Computed values

EuPSe3 (P21/c, monoclinic) / r2SCAN+rVV10 / fully spin-polarised energy range at the top of the valence band 1.96 eV / spin splitting between the conduction band edges 0.05 eV
CTaTi (I41md, tetragonal) / r2SCAN meta-GGA / volume per atom 13.4 Å^3/atom
NTi4 (Pm-3m, cubic), fixed Zr4N cell / DFT-LDA / magnetization M 0.00 μ_B/atom
UCo4B (P6/mmm) / r2SCAN meta-GGA / elastic tensor component C11 279 GPa / elastic tensor component C12 109 GPa / elastic tensor component C13 131 GPa / elastic tensor component C33 334 GPa / elastic tensor component C44 76.0 GPa
Sr2Ni5Cu5 (Pmmm) / r2SCAN meta-GGA / ωp 3.15 eV / root mean square (RMS) electron velocity on the Fermi surface 3.60 ×10⁵ m/s / ρλ 19.3 ×10⁻¹⁶ Ω m² / ωp,min 2.53 eV / plasma frequency along the direction where it is highest 3.79 eV / ρ × λ (best axis) 15.2 ×10⁻¹⁶ Ω m²
Cr3Mg2S8Sc (R-3m, rhombohedral), (0001)-oriented surface, terminated by a half layer of Sc, with Mg beneath / r2SCAN meta-GGA / ESS − EV (filled surface states) 1.03 eV / isotropic part of the surface stress tensor (positive for tension) 0.7 N/m
CeCoO8Pa2 (P2/m, monoclinic) / r2SCAN+U / E_hull 23 meV/atom / mass per unit volume 8.61 g/cc
BaSm2PtO5 (P4/mbm), Pt vacancy, in the growth that favours it most / r2SCAN with HSE06 band edges (remark: further charges may be stable) / defect formation energy ΔHD,q (q = +2, EF = EV) 2.51 eV / defect formation energy ΔHD,q (q = 0, EF = EV) 2.96 eV / defect formation energy ΔHD,q (q = -2, EF = EV) 3.90 eV
Mn3Pd12Sn (P4/mmm, tetragonal) / r2SCAN meta-GGA / shortest Mn–Pd distance 2.75 angstrom / smallest palladium–palladium separation d_min 2.75 angstrom / shortest Pd–Sn distance 2.78 angstrom
Mn(BH4)2 (P-4n2) / r2SCAN meta-GGA / me* (∥ ab) 3.4 m_0 / effective mass of electrons along the crystallographic c axis 2.8 m_0
HfTi3Mo2Pt2 (I4mm), -1.2% biaxial strain in the (110) plane / DFT (PBEsol) (remark: without LO-TO splitting) / ω_max(Γ) 307 cm^-1
CrMnTa4 (P4/mmm, tetragonal) / r2SCAN meta-GGA / Mn NQCC (absolute value) 7.52 MHz / highest nuclear quadrupole resonance frequency of manganese 2.26 MHz
CaPa2F11 (Ibam) / r2SCAN meta-GGA / μ_Pa 0.40 μ_B
MnN2S2 (P-1, triclinic) / HSE06 hybrid DFT / calculated bandgap 0.99 eV
Al5PdY3 (P-62m, hexagonal) / r2SCAN meta-GGA / bare intraband plasma frequency ħω_p 3.13 eV / minimum unscreened plasma energy over polarizations 3.01 eV / lowest volume plasmon energy Ep 14.27 eV / fraction of incident sunlight absorbed by an opaque specimen 46 % / fraction of daylight transmitted by a 10-nm-thick film 21 % / hyperbolic spectral bandwidth Δ(ħω) 0.00 eV
zirconium silicate (I41/amd, tetragonal), N(O)-N(O) pair / HSE06 hybrid DFT (remark: shallow levels aren't counted) / lowest stable q -2 e
S3Tl4 (P21/c, monoclinic), (110)-oriented surface, terminated by 3 Tl, with TlS2 beneath, from the bulk band edges / r2SCAN+rVV10 / surface ionisation energy 4.65 eV
ordered Sr2Sb0.5As0.5 (P4/mmm, tetragonal) / r2SCAN+rVV10 / volume per atom 36.4 Å^3/atom
Ba2(C2O4)2·7H2O (C2/c, monoclinic) / r2SCAN+rVV10 / elastic tensor component C11 63.4 GPa / elastic tensor component C12 30.0 GPa / elastic tensor component C13 42.3 GPa / elastic tensor component C22 41.2 GPa / elastic tensor component C23 32.3 GPa / elastic tensor component C33 89.6 GPa
Ar(111) contacted by Sr(0001) / r2SCAN+rVV10 with HSE06 band edges (remark: this method failed a lab check: a barrier's change between two metals on one substrate) / Ec − EF at the interface 1.89 eV / EF − Ev at the interface 8.52 eV
AlGaTe4Zn (I-4, tetragonal) / HSE06 + spin-orbit coupling / Seebeck coefficient Sa of the undoped material at 900 K -100 μV/K / Seebeck coefficient along c at zero doping and T = 900 K 29 μV/K
CoRh4 (I4/m, tetragonal) / DFT (PBEsol) (remark: without LO-TO splitting) / ω_max(Γ) 237 cm^-1
CoRhBi3 (Cmmm), (010) surface / r2SCAN+rVV10 / electron work function 4.01 eV
In2Se4Yb (Cccm, orthorhombic), conduction-band electrons / HSE06 + spin-orbit coupling / Seebeck coefficient at 300 K and a carrier concentration of 1e+18 cm⁻³ -522 μV/K / Seebeck coefficient at 300 K and a carrier concentration of 1e+19 cm⁻³ -327 μV/K / Seebeck coefficient at 300 K and a carrier concentration of 1e+20 cm⁻³ -153 μV/K / Seebeck coefficient at 300 K and a carrier concentration of 1e+21 cm⁻³ -37 μV/K
Nb2S4Se2V (P3m1, trigonal) / r2SCAN+rVV10 / volume per atom 20.6 Å^3/atom
O12PtTl2U3 (R-3m, rhombohedral) / r2SCAN meta-GGA / shortest Pt–O distance 1.98 angstrom / shortest U–O distance 2.00 angstrom / shortest Tl–O distance 3.03 angstrom
ClF3PdRb2 (Amm2, orthorhombic), strained +6.75% in shear between [001] and [010] / ωB97X / calculated smallest direct gap 9.018 eV
BaClFMnO4P (P21/c, monoclinic) / r2SCAN+U shifted to the HSE06 gap / calculated onset energy in excess of the band gap Eg 0.46 eV / direct optical absorption onset E_onset at 10 μm⁻¹ 3.55 eV / direct optical absorption coefficient α at λ = 589 nm 0.00 per μm / ideal solar cell efficiency for a 0.5 μm thick absorber with direct absorption only 4.2 %
Sr10MgRu4O20 (I4/m), at 300 K / r2SCAN meta-GGA / frequency at 50% cumulative lattice thermal conductivity 60 cm^-1 / frequency at 90% cumulative lattice thermal conductivity 183 cm^-1
chalcopyrite As2BeSi / HSE06 hybrid DFT / lattice thermal conductivity along the a axis at 300 K from the Boltzmann transport equation with HSE06 137.01 W m-1 K-1 / lattice thermal conductivity along the b axis at 300 K from the Boltzmann transport equation with HSE06 137.01 W m-1 K-1 / HSE06 κph(300 K) along the crystallographic c axis from the Peierls–Boltzmann equation 139.94 W m-1 K-1 / κ-weighted median phonon MFP (HSE06, BTE, 300 K) 434.1 nm / isotopically pure mean κL at 300 K (HSE06, BTE) 139.39 W m-1 K-1 / relative weight of the four-phonon channel in the scattering of phonons that carry heat, from HSE06-based Boltzmann transport at 300 K 14.6 %
CaIr2LaMg4 (Amm2, orthorhombic) / r2SCAN meta-GGA / reflectance at a wavelength of 450 nm 52 % / reflectance at a wavelength of 550 nm 49 % / reflectance at a wavelength of 633 nm 52 % / reflectance at a wavelength of 650 nm 53 %
ordered Ba0.5Sr0.25Ca0.25Te (P2/m, monoclinic) / N12 / bulk modulus 32 GPa